DFT results

[r2SCAN+rVV10] Sb4As3Se (Pm): elongation of the equilibrium shape = 1.06, flatness of the equilibrium shape = 1.23, share of the equilibrium shape on its main form of face = 34 %, mean surface energy of the equilibrium shape = 0.343 J/m², formation energy of a 5 nm particle = 0.080 eV per atom, sphericity of the equilibrium shape = 0.90